We ran r2SCAN+rVV10 on the NbOF<sub>3</sub>(100) surface (Cmcm, orthorhombic) and found that its surface ionization energy is 10.0 eV.
We ran r2SCAN+rVV10 on the BaBe<sub>2</sub>O<sub>3</sub>(001) surface (Fddd, orthorhombic) and found that its surface ionization energy is 5.0 eV.